DFT results

compound & symmetry & method & result \\
\hline
GaBi2 & I4/mmm & MACE-MPA-0 (machine-learned potential) & unit-cell volume 165.3 Å³; number of formula units Z 2 \\
Ca3GeS4 & Fmm2 & r2SCAN & conventional cell volume (Z = 4) 734.4 Å³ \\
cesium trivanadate & P21/m & r2SCAN+U & conventional cell volume (24 atoms) 353.8 Å³ \\
Sr2CrN3 & P-1 & r2SCAN & unit-cell volume 186.6 Å³; number of atoms in the cell 12 \\
InGeSb & P63mc & PBEsol & unit cell volume (6 atoms) 154.3 Å³ \\
Ta3C2 & P-3m1 & LDA & volume of the conventional unit cell (Z = 1) 61.83 Å³ \\
Sc4IrCuZn2 & R-3m & r2SCAN & volume of the conventional unit cell (hexagonal axes, Z = 3) 420.5 Å³ \\
SrAuZnSi2 & I-4m2 & r2SCAN & unit cell volume 192.6 Å³; number of formula units Z 2 \\